DFT results

## MgPd2Te (space group P4/mmm)
r2SCAN meta-GGA results
electrons per atom (filled shells, Pd 4d): 9.5
band centre from the Fermi level (filled shells, Pd 4d): -2.96 eV
electrons per atom (filled shells, Te 5s): 1.8
band centre from the Fermi level (filled shells, Te 5s): -12.42 eV
electrons per atom (filled shells, Te 5p): 4.4
band centre from the Fermi level (filled shells, Te 5p): -4.72 eV

## As3Ca2CuPt4 (space group P-4m2)
r2SCAN meta-GGA results
states at the Fermi level: 0.43 per eV per atom